First-principles data

Bi5 Li11 Ti1 (space group Cm, monoclinic)
functional: r2SCAN
remark: without LO-TO splitting
highest-frequency Γ mode without LO–TO splitting: 392 cm-1

As1 Cu1 Ge1 Se1 (space group R3m, rhombohedral)
functional: r2SCAN
volume: 21.7 Å³ per atom

B3 Ba3 In1 O9 (space group R-3, rhombohedral)
functional: r2SCAN
⟨q_Bader⟩(Ba): 1.62 e
⟨q_Bader⟩(In): 2.02 e
⟨q_Bader⟩(B): 2.39 e
⟨q_Bader⟩(O): -1.56 e

amorphous W54Ta38Ir8
functional: r2SCAN
remark: a learned potential made the glass; some cells are partly ordered; this method failed its lab check
total thermal conductivity κ_tot at 600 K: 11.0 W/m·K

β-AlxIn1−xGaO3 (x = 0.75)/β-(InxGa1−x)2O3 (x = 0.125), pseudomorphic on β-Al0.75In0.25GaO3(010)
functional: a dielectric-dependent hybrid + SOC
remark: this method failed a lab check: barrier for holes
VBO (first layer − the second layer): 0.030 eV

GaAlN2 (space group Pmc21), N 1s core level, reference: TiN, in space group 225
functional: r2SCAN
binding energy below the valence band edge: 395.15 eV
ΔBE: -2.02 eV
initial-state component of the XPS chemical shift: -3.25 eV
final-state relaxation component of ΔBE: 1.23 eV

In4 Mg1 Sr1 (space group Immm, orthorhombic)
functional: r2SCAN
shortest In–In bond length: 2.94 Å
nearest-neighbour bond length d(Mg–In): 3.15 Å
nearest-neighbour bond length d(Sr–In): 3.43 Å

BaWTeO5F2 (space group P21/c), electrons
functional: HSE06 + SOC
thermopower at 300 K for a doping level of 1e+18 cm⁻³: -678 μV K⁻¹
thermopower at 300 K for a doping level of 1e+19 cm⁻³: -479 μV K⁻¹
thermopower at 300 K for a doping level of 1e+20 cm⁻³: -281 μV K⁻¹
thermopower at 300 K for a doping level of 1e+21 cm⁻³: -78 μV K⁻¹